r2SCAN+D4 predicts that GaHfTe (#129) has a bulk modulus of 96 GPa.

DFT-r2SCAN predicts that ordered Ta1.5Nb1.5Ir (#25) has a bulk modulus of 247 GPa.

DFT-r2SCAN gives ZrTiIr (Pnma) a bulk modulus of 163 GPa.

DFT-r2SCAN predicts that Ti2TaSe4 (#12) has a bulk modulus of 80 GPa.

MACE-MPA-0 (machine-learned potential) predicts that Ru2Co2Ni (P2/m) has a bulk modulus of 235 GPa.

DFT-r2SCAN gives Sr3RhIn3Ge2 (#189) a bulk modulus of 56 GPa.

DFT-r2SCAN gives Ca2RuInN (#123) a bulk modulus of 84 GPa.

DFT-r2SCAN gives LaYTi (#129) a bulk modulus of 42 GPa.